Calculated properties

At the r²SCAN+rVV10 level, Zr2Te4O11Cl2 (P-1) shows a volume of the unit cell of 637.6 Å³ and a number of atoms in the cell of 38.

At the GGA-PBEsol level, orthorhombic Sn4Pt (Ccce, #68) shows a cell volume V of 468.2 Å³ and a number of atoms in the cell of 20.

According to PET-OMAD-S (machine-learned potential), beta-Sn3N4 (P63/m) has a unit-cell volume of 232.3 Å³ and a number of atoms in the cell of 14.

At the HSE level, tetragonal GaZnIr2 (P4/mmm, #123) shows a cell volume of 54.53 Å³ and a number of formula units Z of 1.

At the r²SCAN level, orthorhombic BiAu3 (Pmmn, #59) shows a unit-cell volume (8 atoms) of 168.1 Å³.

At the MACE-MPA-0 (machine-learned potential) level, PbRuO3Se (Amm2) shows a cell volume of 203.8 Å³, a number of atoms in the cell of 12 and a volume per atom of 16.98 Å³.

At the r²SCAN level, perovskite VGdO3 shows a cell volume V of 228.2 Å³ and a number of atoms in the cell of 20.

At the B3LYP level, rhombohedral Bi shows a unit cell volume (hexagonal axes) of 251.8 Å³ and a number of atoms in the cell of 6.

At the PET-MAD-S 1.6 (machine-learned potential) level, trigonal TlHgCsCl6 (P312, #149) shows a unit-cell volume of 319.2 Å³ and a number of formula units Z of 1.

According to r²SCAN, monoclinic LiSi2N3 (Cc, #9) has a unit-cell volume of 227.0 Å³ and a number of formula units Z of 4.

According to r²SCAN, hexagonal Ca3NBi (P63/mmc, #194) has a unit cell volume (10 atoms) of 249.3 Å³ and a volume per atom of 24.93 Å³.

At the r²SCAN level, hexagonal VNdO4 (P6222, #180) shows a cell volume V (Z = 3) of 309.4 Å³ and a volume per atom of 17.19 Å³.